DFT results

Within DFT-r2SCAN, Ac1 Cl1 O4 Se1 [C2/m] is found to have an electron effective mass along the b axis of 0.56 m₀, an effective electron mass at 22° to the ab-plane normal of 0.99 m₀ and a m_e* at 8° from [10−1] of 1.5 m₀.

Er5Ru2O12 [C2/m] was studied in DFT-r2SCAN, where its effective electron mass at 4° to the a direction equals 3.4 m₀, its electron effective mass along the b axis equals 14 m₀ and its effective electron mass at 4° to the ab-plane normal equals 17 m₀.

monoclinic BiScO3 was studied in DFT-r2SCAN, where its effective electron mass at 32° to the a direction equals 0.38 m₀, its electron effective mass along the b axis equals 0.66 m₀ and its effective electron mass at 32° to the ab-plane normal equals 0.78 m₀.

C30H38N6O4 [P-1] was studied in r2SCAN+rVV10, where its effective electron mass at 2° to the a direction equals 6.5 m₀ and its electron effective mass at 6° from the normal to the ac plane equals 49 m₀.

O7 Ta2 Zn2 [C2/m] was studied in DFT-r2SCAN, where its effective electron mass at 32° to the ab-plane normal equals 0.89 m₀, its effective electron mass at 32° to the a direction equals 1.2 m₀ and its electron effective mass along the b axis equals 3.3 m₀.

Within r2SCAN+rVV10, InIrF6 [C2/m] is found to have a m_e* at 2° from [10−1] of 0.50 m₀, an electron effective mass along the b axis of 1.5 m₀ and a m_e* at 2° from [101] of 1.5 m₀.

Within DFT-r2SCAN, Fr1 Ga1 O8 S2 [P-3] is found to have an effective mass of electrons in the (001) plane of 0.54 m₀ and an electron effective mass along c of 0.57 m₀.

Br1 Cl2 Na1 Sn1 [P21/m] was studied in r2SCAN+rVV10, where its electron effective mass along the b axis equals 0.30 m₀, its effective electron mass at 6° to the a direction equals 0.96 m₀ and its effective electron mass at 6° to the ab-plane normal equals 2.3 m₀.

Cl8 Hg1 Mn4 [C2/m] was studied in r2SCAN+U, where its electron effective mass along the b axis equals 0.84 m₀.

Ce1 K2 Sc1 Se4 [P2/m] was studied in r2SCAN+rVV10, where its electron effective mass along the b axis equals 0.65 m₀, its effective electron mass at 5° to the a direction equals 0.82 m₀ and its effective electron mass at 5° to the ab-plane normal equals 1.3 m₀.

Na2 O7 Pb1 V2 [R32] was studied in DFT-r2SCAN, where its effective mass of electrons in the (001) plane equals 6.7 m₀ and its electron effective mass along c equals 4.2 m₀.

Sr(SH)I [P63mc] was studied in r2SCAN+rVV10, where its effective mass of electrons in the (001) plane equals 0.62 m₀ and its electron effective mass along c equals 0.69 m₀.

Within DFT-r2SCAN, F1 In1 O5 Se2 [C2221] is found to have an electron effective mass along the b axis of 0.95 m₀, an effective electron mass in the a direction of 1.6 m₀ and an electron effective mass along c of 2.6 m₀.

C28H22Cl2N2 [P-1] was studied in r2SCAN+rVV10, where its effective electron mass at 4° to the a direction equals 2.1 m₀, its electron effective mass at 4° from the normal to the ac plane equals 6.5 m₀ and its effective electron mass at 2° to the ab-plane normal equals 14 m₀.

Cd2 O7 P1 V1 [Cm] was studied in DFT-r2SCAN, where its out-of-plane (⊥ ab) electron effective mass m* equals 5.3 m₀, its electron effective mass along the b axis equals 7.6 m₀ and its effective electron mass in the a direction equals 8.3 m₀.

Ce1 Dy1 S3 [Pnma] was studied in DFT-r2SCAN, where its electron effective mass along the b axis equals 0.46 m₀, its electron effective mass along c equals 0.57 m₀ and its effective electron mass in the a direction equals 0.59 m₀.

Within DFT-r2SCAN, Ca1 Hf1 Na2 S4 [P2/m] is found to have an electron effective mass along the b axis of 0.28 m₀, a m_e* at 2° from [101] of 1.0 m₀ and an effective electron mass m*_e (∥ [10−1]) of 7.1 m₀.

F6 In1 K2 Mo1 [Pmmn] was studied in r2SCAN+U, where its effective electron mass in the a direction equals 0.71 m₀, its electron effective mass along c equals 1.7 m₀ and its electron effective mass along the b axis equals 9.1 m₀.

Within r2SCAN+rVV10, Cs2 S4 U1 [I4/mmm] is found to have an effective mass of electrons in the (001) plane of 1.6 m₀.

Within DFT-r2SCAN, Ag1 F4 Na1 [I4/mcm] is found to have an effective mass of electrons in the (001) plane of 6.6 m₀ and an electron effective mass along c of 1.6 m₀.

I1 O4 Rb1 [I41/a] was studied in DFT-r2SCAN, where its effective mass of electrons in the (001) plane equals 0.82 m₀ and its electron effective mass along c equals 0.74 m₀.

H9 N1 O8 P2 [P21/c] was studied in r2SCAN+rVV10, where its m_e* at 4° from [101] equals 0.54 m₀ and its m_e* perpendicular to that axis equals 0.51 m₀.

C24H16Au2N8Pt [P-1] was studied in r2SCAN+rVV10, where its m_e* at 11° from [10−1] equals 0.83 m₀, its electron effective mass at 19° from the normal to the ac plane equals 2.1 m₀ and its m_e* at 22° from [111] equals 21 m₀.

Within DFT-r2SCAN, Cs2 F6 I1 Rb1 [P-1] is found to have an effective electron mass at 9° to the a direction of 1.7 m₀, an electron effective mass m_e* (11° off the b-axis) of 4.1 m₀ and an effective electron mass at 7° to the ab-plane normal of 5.3 m₀.

Within DFT-r2SCAN, PbVO2(PO4) [P21/c] is found to have an effective mass m_n* for electrons 11° away from the c axis of 23 m₀ and an electron effective mass along the b axis of 25 m₀.

Within r2SCAN+U+rVV10, TlTiSnCl6 [C2/c] is found to have an effective electron mass at 20° to the a direction of 6.0 m₀, a m_e* at 9° from [101] of 16 m₀ and an electron effective mass along the b axis of 48 m₀.

Cr1 Li1 O7 P2 [C2] was studied in r2SCAN+U, where its m_e* at 25° from [101] equals 1.4 m₀ and its electron effective mass along the b axis equals 2.1 m₀.

Br1 Cl2 Rh1 [C2/m] was studied in r2SCAN+rVV10, where its m_e* at 13° from [101] equals 1.1 m₀, its electron effective mass along the b axis equals 2.7 m₀ and its m_e* at 13° from [10−1] equals 3.3 m₀.

As2 O8 Sn1 Sr1 [P-3] was studied in DFT-r2SCAN, where its effective mass of electrons in the (001) plane equals 0.45 m₀ and its electron effective mass along c equals 0.46 m₀.

Co3 Mn3 O16 Sn2 [Cm] was studied in r2SCAN+U, where its electron effective mass along the b axis equals 4.4 m₀ and its effective electron mass at 9° to the ab-plane normal equals 48 m₀.

Within r2SCAN+rVV10, C4H11Br2N [Pnma] is found to have an effective electron mass in the a direction of 1.3 m₀, an electron effective mass along the b axis of 3.9 m₀ and an electron effective mass along c of 6.0 m₀.

C11H16N2O4S [P21] was studied in r2SCAN+rVV10, where its electron effective mass along the b axis equals 7.7 m₀.